When mercurous nitrite (HgNO₂) (P2₁/c) is calculated with r²SCAN+rVV10 (remark: without LO-TO splitting), the top optical phonon is 1409 cm-1.

We ran PET-MAD-S 1.6 (machine-learned potential) on CaHgCl₂ (R3̄m) (remark: without LO-TO splitting) and found that its top optical phonon is 277 cm-1.

When In2SSe2 (Immm) is calculated with PET-OMat-S (machine-learned potential) (remark: without LO-TO splitting), the top optical phonon is 216 cm-1.

When MgLi₂SnTe₄ (I4̄) is calculated with DFT-PBEsol (remark: without LO-TO splitting), the top optical phonon is 331 cm-1.

When AuAlSnSe₄ (I4̄) is calculated with DFT-PBEsol (remark: without LO-TO splitting), the top optical phonon is 352 cm-1.

When CsCaAlF6 (Imma) is calculated with DFT-r2SCAN (remark: has imaginary modes; without LO-TO splitting), the top optical phonon is 630 cm-1.

We ran DFT-PBEsol on Hf5Cd (P4/mmm) (+2% uniaxial strain along [100]) (remark: without LO-TO splitting) and found that its top optical phonon is 145 cm-1.

When CoMnAsO₆ (C2/c) is calculated with r²SCAN+U (remark: without LO-TO splitting), the top optical phonon is 721 cm-1.

When rubidium metaborate (RbBO₂) (R3̄c) is calculated with DFT-r2SCAN (remark: without LO-TO splitting), the top optical phonon is 1537 cm-1.

We ran PET-OMAD-S (machine-learned potential) on Hf₂TaNbGe₂ (Immm) ([001]–[010] shear strain: +3%) (remark: without LO-TO splitting) and found that its top optical phonon is 262 cm-1.

When Zn₂GeTe₄ (I4̄2m) is calculated with PET-OMAD-S (machine-learned potential) (remark: without LO-TO splitting), the top optical phonon is 219 cm-1.

We ran DFT-HSE06 on PtAu₅ (Cmmm) (remark: without LO-TO splitting) and found that its top optical phonon is 152 cm-1.

When Rh₂CuAl (P4/mmm) is calculated with DFT-PBEsol (remark: doubtful: differences from other cells or methods may come from unequal k-meshes, smearings or other settings; without LO-TO splitting), the top optical phonon is 317 cm-1.

When BaCdBO₃F (P6̄) (fixed BaZnBO₃F cell) is calculated with DFT-r2SCAN (remark: without LO-TO splitting), the top optical phonon is 1308 cm-1.

We ran r²SCAN+U on AgNiInF6 (P-31c) (remark: without LO-TO splitting) and found that its top optical phonon is 477 cm-1.

When Pd5Ni (R32) is calculated with MACE-MPA-0 (machine-learned potential) (remark: without LO-TO splitting), the top optical phonon is 211 cm-1.

We ran DFT-r2SCAN on Dy₃GaS₆ (Cmc2₁) (remark: without LO-TO splitting) and found that its top optical phonon is 374 cm-1.

We ran PET-OMAD-S+D3(BJ) (machine-learned potential) on monoclinic benzene (C₆H₆) (P2₁/c) (pressurized to 1.5 GPa) (remark: without LO-TO splitting) and found that its top optical phonon is 3104 cm-1.

We ran PET-OMAD-S (machine-learned potential) on full-Heusler TiRu₂Ge (remark: without LO-TO splitting) and found that its top optical phonon is 247 cm-1.

When H₃SBr (R3m) ([11̄00] axis strained uniaxially by +1.5%) is calculated with optB88-vdW (remark: without LO-TO splitting), the top optical phonon is 2175 cm-1.

When PdNiSi₄ (R3̄m) is calculated with DFT-PBEsol (remark: without LO-TO splitting), the top optical phonon is 354 cm-1.

We ran PET-MAD-S 1.6 (machine-learned potential) on Fr₂AgF₆ (Fm3̄m) (remark: without LO-TO splitting) and found that its top optical phonon is 485 cm-1.

We ran GFN1-xTB (tight binding) on Si₇Ge₉ (P3m1) (remark: without LO-TO splitting) and found that its top optical phonon is 438 cm-1.

We ran DFT-HSE06 on InSnSb (P6₃mc) (remark: without LO-TO splitting) and found that its top optical phonon is 139 cm-1.

We ran DFT-PBEsol on AlRhF6 (R-3) (+3% uniaxial strain along [1-100]) (remark: without LO-TO splitting) and found that its top optical phonon is 647 cm-1.

We ran PET-OMAD-S (machine-learned potential) on HfVAg (P4/nmm) (remark: without LO-TO splitting) and found that its top optical phonon is 270 cm-1.

When WPtS₃Te (P3m1) is calculated with rVV10 (remark: without LO-TO splitting), the top optical phonon is 324 cm-1.

When Zr₂TaRu₆Al₃ (Cmmm) is calculated with DFT-r2SCAN (remark: without LO-TO splitting), the top optical phonon is 360 cm-1.

We ran r²SCAN+rVV10 on Cu2ZnSnTe2Se2 (Fmm2) (remark: without LO-TO splitting) and found that its top optical phonon is 211 cm-1.

We ran DFT-r2SCAN on Cd₅STe₄ (R3m) ([11̄00] axis strained uniaxially by +1.6%) (remark: without LO-TO splitting) and found that its top optical phonon is 267 cm-1.

When InGa₆As₃Sb₄ (R3m) is calculated with PET-OMat-S (machine-learned potential) (remark: without LO-TO splitting), the top optical phonon is 242 cm-1.

We ran DFT-r2SCAN on BaSrTe₂O₆ (R3̄) (remark: without LO-TO splitting) and found that its top optical phonon is 731 cm-1.